{"formula": "Li2N2Zr", "sg": "P-3m1, #164", "case": "+1.6% biaxial strain parallel to (0001), zero out-of-plane strain", "xc": "MACE-MPA-0 (machine-learned potential)", "energy relative to the unstrained cell [meV/atom]": 6.545, "mean in-plane stress, positive in tension [GPa]": 6.085}
{"formula": "BiF6KNa2", "sg": "Pc, #7", "xc": "r2SCAN+rVV10", "density [g/cm³]": 5.02, "energy above competing phases [meV/atom]": 42, "cohesive energy [eV/atom]": 3.96}
{"formula": "B2KPt3", "sg": "P6/mmm, #191", "xc": "r2SCAN meta-GGA", "density [g/cm³]": 12.21, "cohesive energy [eV/atom]": 5.36, "states at Fermi level [per eV per atom]": 0.22}
{"formula": "Rb2Ni3S4", "sg": "Fmmm", "xc": "G0W0 from r2SCAN", "least direct gap by G0W0 from r2SCAN [eV]": 1.79, "excess of the least direct gap over the band gap by G0W0 from r2SCAN [eV]": 0.14}
{"formula": "In3N4Zr", "sg": "Pm-3m, #221", "xc": "DFT (PBEsol)", "volume [Å³ per atom]": 12.7}
{"formula": "P6SbSe3", "sg": "P1, #1", "xc": "r2SCAN+D4", "volume [Å³ per atom]": 26.7}
{"formula": "IrSSi", "sg": "Pc, #7", "xc": "HSE06 hybrid DFT", "calculated least direct gap [eV]": 1.82}
{"formula": "N2TiYb", "sg": "R-3m, #166", "xc": "PBEsol, quasi-harmonic to first order", "mean linear thermal expansion at 300 K by PBEsol [10⁻⁶/K]": 10.1, "mean linear thermal expansion from 300 to 1000 K by PBEsol [10⁻⁶/K]": 11.7, "mean Grüneisen parameter at 300 K by PBEsol": 2.18}
{"formula": "AsKNiO4", "sg": "R-3, #148", "xc": "r2SCAN+U", "density [g/cm³]": 3.81, "energy above competing phases [meV/atom]": -35}
{"formula": "Pb3Sn2MgS6", "sg": "P4mm", "case": "at 0.5 GPa", "xc": "DFT (PBEsol)", "volume [Å³ per atom]": 23.8}
{"formula": "Ba2Be3O5", "sg": "P-421m, #113", "xc": "r2SCAN meta-GGA", "density [g/cm³]": 4.33, "energy above competing phases [meV/atom]": 118, "cohesive energy [eV/atom]": 5.78}
{"formula": "FeIr6Mn3", "sg": "P4/mmm, #123", "xc": "r2SCAN meta-GGA", "net magnetic moment [μB per atom]": 0.00}
{"formula": "Si2TbTc2(112)", "sg": "I4/mmm, #139", "xc": "r2SCAN meta-GGA", "surface energy [J/m²]": 1.83}
{"formula": "SnPtS2Se2", "sg": "Pm", "case": "sheet, 1 layer", "xc": "PBE+D3(BJ)", "cleavage energy [J/m²]": 0.46}
{"formula": "Cu3Ga2O6Sc", "sg": "C2/m, #12", "xc": "DFT (PBEsol)", "density [g/cm³]": 5.669, "mean distance to the nearest neighbour [Å]": 1.885, "lattice constant a [Å]": 5.285, "lattice constant b [Å]": 9.154, "lattice constant c [Å]": 5.972, "β of the conventional cell [°]": 107.2}
{"formula": "ClCr5Se7", "sg": "R3m, #160", "xc": "r2SCAN meta-GGA", "largest atomic moment [μB]": 3.16, "magnetisation [T]": 0.64, "size of the spin polarisation at Fermi level [%]": 98, "lead of parallel spins over the best other order [meV per magnetic atom]": 17}